| Compound | Space group | Functional | Remark | Total magnetic moment [μB/formula unit] |
|---|---|---|---|---|
| CsYP2O7 | P21/c | r2SCAN meta-GGA | - | 0.00 |
| cobalt digermanide | Pnnm, #58 | r2SCAN meta-GGA | - | 1.0 |
| Mn3InC | Pm-3m | WC | other calculations of this phase find no net moment | 4.20 |
| Na$_5$O$_2$ | R$\bar{3}$m, #166 | r2SCAN+rVV10 | - | 0.00 |
| GeSi$_2$O$_6$ | Pnma, #62 | r2SCAN+rVV10 | - | 0.00 |
| L12 CrPt$_3$ | Pm$\bar{3}$m, #221 | r2SCAN+SOC | - | 2.99 |
| BaTiMnAs2O | Pmmm | r2SCAN meta-GGA | another spin order may be lower | 3.43 |
| Y$_2$ZrIn$_3$ | P4/mmm, #123 | r2SCAN meta-GGA | - | 0.00 |
| CrTeBr | P-1 | HSE06 hybrid DFT | another spin order may be lower | 3.0 |
| strontium iron tungstate | I4, #79 | r2SCAN+U | - | 0.00 |
| cubic antiperovskite Ca$_3$AsN | - | r2SCAN meta-GGA | - | 0.00 |
| MgFe$_2$F$_7$ | P1, #1 | r2SCAN+U | the magnetic order is undecided | 5.0 |